AM05 predicts that Li7Sn2 (space group Cmmm) has a unit-cell volume of 635.1 Å³, a number of atoms in the cell of 36 and a volume per atom of 17.64 Å³.
PBEsol predicts that Mn2YPN (space group Cmcm, No. 63) (remark: doubtful: it relaxed to a cell whose proportions differ from the given one's by over 8%) has a volume of the conventional unit cell (Z = 4) of 245.3 Å³.
PET-OMat-S (machine-learned potential) predicts that BiCdSrF (space group P4/nmm, No. 129) has a unit-cell volume of 204.6 Å³ and a number of atoms in the cell of 8.
PBE predicts that CdZn3O4 (space group P3m1) has a volume of the conventional unit cell of 107.2 Å³, a number of formula units Z of 1 and a volume per atom of 13.40 Å³.
r2SCAN+rVV10 predicts that ZrAu2OSe4 (space group P21/m, No. 11) has a volume of the unit cell of 733.4 Å³, a number of formula units Z of 4 and a volume per atom of 22.92 Å³.
PBEsol gives GaAu2Li4As (space group Cm, No. 8) a cell volume V of 235.9 Å³, a number of formula units Z of 2 and a volume per atom of 14.75 Å³.
HSE06 gives cubic BaZrO3 (space group Pm-3m) a volume of the unit cell (Z = 1) of 73.70 Å³ and a volume per atom of 14.74 Å³.
HSE06 predicts that AuK4I2Cl (space group Imma, No. 74) has a cell volume V of 1304 Å³ and a number of formula units Z of 4.
r2SCAN predicts that YHfPt (space group Pnma) has a unit cell volume (Z = 4) of 270.8 Å³.
HSEsol gives monoclinic Ni3Ta a cell volume (Z = 4) of 186.1 Å³.
PET-OMat-S (machine-learned potential) gives Hg2Cd3S2Te3 (space group Cm, No. 8) a cell volume of 644.2 Å³ and a number of formula units Z of 2.
r2SCAN+U predicts that URb2O4 (space group I4/mmm, No. 139) has a conventional cell volume (14 atoms) of 265.7 Å³.
PBE gives NbZr2Ge6 (space group C222, No. 21) a cell volume V (Z = 2) of 317.6 Å³.
SevenNet-l3i5 (machine-learned potential) predicts that Mn2TaZr (space group Cmmm, No. 65) has a cell volume of 125.2 Å³ and a number of formula units Z of 2.
r2SCAN gives Ti3Hf2S2 (space group C2/m, No. 12) a unit cell volume (Z = 2) of 230.6 Å³.
MS1 gives Ir2HfTi (space group P4/mmm, No. 123) a unit cell volume of 62.99 Å³ and a number of atoms in the cell of 4.
r2SCAN predicts that InZn4Pt6Na (space group I4/mmm, No. 139) has a unit cell volume of 360.5 Å³, a number of atoms in the cell of 24 and a volume per atom of 15.02 Å³.
SCAN gives rock-salt TiC (space group Fm-3m, No. 225) a unit cell volume (8 atoms) of 80.81 Å³ and a volume per atom of 10.10 Å³.
OFR2 gives AlBNP (space group Pmm2, No. 25) a volume of the conventional unit cell of 44.87 Å³, a number of formula units Z of 1 and a volume per atom of 11.22 Å³.
r2SCAN+rVV10 gives InCu3Te4 (space group P-4m2, No. 115) a volume of the conventional unit cell (Z = 1) of 216.7 Å³.
r2SCAN predicts that Rh6CaSb4 (space group P-6m2, No. 187) has a cell volume (11 atoms) of 199.2 Å³ and a volume per atom of 18.11 Å³.
SevenNet-l3i5 (machine-learned potential) gives Al2LuYO6 (space group P-3m1, No. 164) a unit cell volume (10 atoms) of 117.5 Å³.
PBEsol gives Sb2Te3 (space group R-3c, No. 167) a conventional cell volume (hexagonal axes, 30 atoms) of 1048 Å³ and a volume per atom of 34.93 Å³.
PBE gives Al2NP (space group P3m1, No. 156) a unit cell volume of 61.27 Å³, a number of atoms in the cell of 4 and a volume per atom of 15.32 Å³.